Computed values

compound	space group	functional	volume [Å³/atom]
rhombohedral HgPbTl2F6	R3	r²SCAN+rVV10	18.1
zinc-blende MgSe	F-43m	PBEsol	26.1